Computed values

formula, space group, method, result
UPH, P-6m2, DFT (r2SCAN), Fermi-level DOS including spin-orbit effects 0.19 per eV per atom
TaMo2Te4Se2, R3m, r2SCAN+rVV10, Fermi-level DOS including spin-orbit effects 0.25 per eV per atom
Ba2IrAu, P2_1/m, DFT (r2SCAN), Fermi-level DOS including spin-orbit effects 0.73 per eV per atom
Pt2Ge3, P63/mmc, DFT (r2SCAN), Fermi-level DOS including spin-orbit effects 0.32 per eV per atom
BaCuTe2S4, I-42m, DFT (r2SCAN), Fermi-level DOS including spin-orbit effects 0.39 per eV per atom
Hf2ZrNi2Pd2Sb4, Pm, DFT (r2SCAN), Fermi-level DOS including spin-orbit effects 0.24 per eV per atom
AcAlIO6, P312, DFT (r2SCAN), Fermi-level DOS including spin-orbit effects 0.08 per eV per atom
Y10Sn3Sb3, P-62m, DFT (r2SCAN), Fermi-level DOS including spin-orbit effects 0.64 per eV per atom
Ca4RhPt, C2/c, DFT (r2SCAN), Fermi-level DOS including spin-orbit effects 0.46 per eV per atom; binding energy per atom relative to free atoms (SOC included) 3.69 eV/atom
SrAuGa3, I4mm, DFT (r2SCAN), Fermi-level DOS including spin-orbit effects 0.34 per eV per atom
NiAu2Sn2, I4_1/amd, DFT (r2SCAN), Fermi-level DOS including spin-orbit effects 0.41 per eV per atom
LaIrIn4, Cmcm, DFT (r2SCAN), Fermi-level DOS including spin-orbit effects 0.34 per eV per atom
MgIr2Si2, P4/nmm, DFT (r2SCAN), Fermi-level DOS including spin-orbit effects 0.25 per eV per atom; binding energy per atom relative to free atoms (SOC included) 5.46 eV/atom
TiTa4W5, P4/mmm, DFT (r2SCAN), Fermi-level DOS including spin-orbit effects 0.94 per eV per atom; binding energy per atom relative to free atoms (SOC included) 7.31 eV/atom
Fe2P-type Pt2Ge, -, DFT (r2SCAN), Fermi-level DOS including spin-orbit effects 0.20 per eV per atom
Ta5Nb, Cmmm, DFT (r2SCAN), Fermi-level DOS including spin-orbit effects 1.31 per eV per atom; binding energy per atom relative to free atoms (SOC included) 7.32 eV/atom